First-principles data

Q: What does r²SCAN give for BaY2Si3O10 (space group P21/m)?
A: The phonon entropy Sph(50 K) is 22 J/(mol K), the phonon entropy Sph(100 K) is 77 J/(mol K), the phonon entropy Sph(200 K) is 192 J/(mol K), the phonon entropy Sph(298 K) is 290 J/(mol K), the phonon entropy Sph(600 K) is 512 J/(mol K) and the phonon entropy Sph(1000 K) is 699 J/(mol K).